DFT results

Q: What does DD-RSH-CAM, as a correction to r2SCAN give for the (111) surface of antifluorite Mg2Ge in Fm-3m (atoms: as cut)?
A: The surface ionisation energy (DD-RSH-CAM) is 3.03 eV and the surface EA (DD-RSH-CAM) is 2.54 eV.